formula & symmetry & system & functional & result \\
\hline
In5Cu & No. 164 & - & r2SCAN meta-GGA & ρ0 × λ (∥ c) 7.842 10⁻¹⁶ Ω m² \\
ordered Ge0.8Si0.2 & No. 139 & - & r2SCAN meta-GGA & ρ0 × λ (∥ c) 7.126 10⁻¹⁶ Ω m² \\
Ta4MoPd & No. 123 & - & r2SCAN meta-GGA & ρ0 × λ (∥ c) 11.82 10⁻¹⁶ Ω m² \\
ScBC & No. 194 & - & GGA-PBEsol & ρ0 × λ (∥ c) 17.02 10⁻¹⁶ Ω m² \\
LaY4 & No. 87 & - & r2SCAN meta-GGA & ρ0 × λ (∥ c) 11.91 10⁻¹⁶ Ω m² \\
V3Mo2 & No. 166 & - & GGA-PBEsol & ρ0 × λ (∥ c) 7.985 10⁻¹⁶ Ω m²; VRH Poisson's ratio 0.351; polycrystalline longitudinal sound velocity 6.329 km s⁻¹; isotropic aggregate VS 3.030 km s⁻¹; Debye temperature derived from elastic moduli 422.8 K \\
LaRu2Si2B & No. 123 & - & r2SCAN meta-GGA & ρ0 × λ (∥ c) 11.71 10⁻¹⁶ Ω m² \\
Sc2P & No. 129 & on the lattice of Sc2As & GGA-PBEsol & ρ0 × λ (∥ c) 81.89 10⁻¹⁶ Ω m² \\
Pt5Cu & No. 123 & on the lattice of Au5Cu & r2SCAN meta-GGA & ρ0 × λ (∥ c) 12.69 10⁻¹⁶ Ω m² \\